* trigonal ordered Na0.5Li0.5BeAs in P-3m1, no. 164: PBEsol volume of the unit cell 99.88 Å³, number of atoms in the cell 6, volume per atom 16.65 Å³
* monoclinic Pb4MgS4Se in C2/m, no. 12: LC-ωPBE+SOC cell volume V 501.8 Å³, number of formula units Z 2
* YLuAl6 in P-6m2: PET-OMat-S (machine-learned potential) cell volume (Z = 1) 154.4 Å³
* orthorhombic PbSiO4 in P2221, no. 17: r2SCAN volume of the conventional unit cell 211.9 Å³, number of atoms in the cell 12
* NbWSe2Te2 in P-6m2: rVV10 conventional cell volume (6 atoms) 147.4 Å³
* CsKCa6Si2As2 in P2/m: r2SCAN cell volume 814.1 Å³, number of formula units Z 2
* β-Co: PBEsol unit cell volume (4 atoms) 41.60 Å³
* trigonal Sn2Zr2K2O7 in P-3, no. 147: r2SCAN volume of the unit cell 268.4 Å³, number of formula units Z 1